At the HSE06+D3 level, Cs2NbSeBr5 (I4mm) shows a unit cell volume of 588.1 Å³ and a number of formula units Z of 2. According to r2SCAN+rVV10, rhombohedral Bi₃S₄ (R-3m) has a unit cell volume (hexagonal axes, 21 atoms) of 549.8 Å³ and a volume per atom of 26.18 Å³. According to WC, trigonal ScCu₂AlO₄ (P-3m1) has a unit cell volume (8 atoms) of 90.49 Å³ and a volume per atom of 11.31 Å³. At the r²SCAN level, LaNa2BiS4 (P2/m) shows a unit cell volume (Z = 1) of 197.0 Å³. According to r2SCAN+rVV10, trigonal SiSb₄Se₇ (P-3m1) has a unit cell volume of 311.4 Å³ and a number of atoms in the cell of 12. At the HISS level, tetragonal Y₂NiO₄ (I4/mmm) shows a unit cell volume of 165.1 Å³, a number of atoms in the cell of 14 and a volume per atom of 11.79 Å³. According to r²SCAN, tetragonal Zr₂Ti₂CrN₅ (I4mm) (remark: not the ground state) has a unit cell volume of 212.0 Å³, a number of formula units Z of 2 and a volume per atom of 10.60 Å³. At the r²SCAN level, triclinic BaCu₂TiTe₃Se (P1) shows a unit cell volume (Z = 1) of 243.1 Å³ and a volume per atom of 30.38 Å³. According to r2SCAN+D3(BJ), ZrSe2 (P42/nmc) has a unit cell volume (Z = 2) of 142.5 Å³. According to MACE-MPA-0 (machine-learned potential), tetragonal NiAu₄ (I4/m) has a unit cell volume of 166.4 Å³ and a number of formula units Z of 2. According to LDA, orthorhombic InGa₂SbAs₂ (Imm2) has a unit cell volume (12 atoms) of 309.7 Å³. At the PET-OMAD-S (machine-learned potential) level, cubic CsK₃I₄ (Pm-3m) shows a unit cell volume of 376.0 Å³ and a number of formula units Z of 1. According to LDA, InScN2 (R3m) has a unit cell volume (hexagonal axes, 12 atoms) of 174.7 Å³ and a volume per atom of 14.56 Å³. At the rev-vdW-DF2 level, orthorhombic Ag₂HfMoF₁₂ (Cmmm) shows a unit cell volume of 500.9 Å³, a number of atoms in the cell of 32 and a volume per atom of 15.65 Å³. According to r2SCAN+rVV10, tetragonal PbAuSe₃ (I4/mcm) has a unit cell volume (40 atoms) of 1004 Å³. According to r²SCAN, orthorhombic ZrZn₂Ge₂ (Cmcm) has a unit cell volume of 331.2 Å³ and a number of atoms in the cell of 20. At the GGA-PBE level, PdNiIn2 (P21/m) shows a unit cell volume of 140.8 Å³, a number of atoms in the cell of 8 and a volume per atom of 17.60 Å³. At the r²SCAN level, orthorhombic Sc₂Ni₃Cu₄ (Fmmm) shows a unit cell volume (36 atoms) of 471.2 Å³ and a volume per atom of 13.09 Å³. At the r²SCAN level, orthorhombic Sc₃MgIn (Cmcm) shows a unit cell volume (20 atoms) of 461.2 Å³ and a volume per atom of 23.06 Å³. At the GGA-PBEsol level, tetragonal Pd₄As (P-42₁c) shows a unit cell volume (10 atoms) of 150.9 Å³. At the SevenNet-l3i5 (machine-learned potential) level, orthorhombic GeSiCSn (Pmn2₁) shows a unit cell volume (Z = 2) of 138.5 Å³. According to r2SCANh, monoclinic OsIrSiP₇ (Pc) has a unit cell volume (Z = 2) of 312.4 Å³. According to GGA-PBE, tetragonal Sr₂ZrRuO₆ (I4/m) has a unit cell volume of 265.2 Å³, a number of formula units Z of 2 and a volume per atom of 13.26 Å³. According to GGA-PBEsol, In3GaAs4 (R3m) has a unit cell volume (hexagonal axes) of 644.4 Å³ and a number of formula units Z of 3. According to r²SCAN, triclinic Cs₂Hg₂F₇ (P-1) has a unit cell volume of 226.8 Å³, a number of atoms in the cell of 11 and a volume per atom of 20.62 Å³. At the r2SCAN+rVV10 level, orthorhombic Ti₃Pb (Cmcm) shows a unit cell volume of 291.2 Å³ and a number of formula units Z of 4. According to Stillinger-Weber (force field), ZnSe has a unit cell volume of 182.2 Å³, a number of formula units Z of 4 and a volume per atom of 22.77 Å³. According to LDA, rhombohedral MgCN₂ (R-3m) has a unit cell volume (hexagonal axes, Z = 3) of 125.3 Å³ and a volume per atom of 10.44 Å³. According to r²SCAN, rhombohedral LiIn(CO₃)₂ (R-3) has a unit cell volume (hexagonal axes) of 297.6 Å³ and a number of atoms in the cell of 30. According to r2SCAN+rVV10, Ba8Bi4O17 (Cm) has a unit cell volume of 1028 Å³ and a number of formula units Z of 2. At the B1WC level, TaRhSn (F-43m) shows a unit cell volume (Z = 4) of 227.5 Å³. According to GGA-PBEsol, CdCl2-type NiI₂ (R-3m) has a unit cell volume (hexagonal axes) of 245.1 Å³ and a number of formula units Z of 3.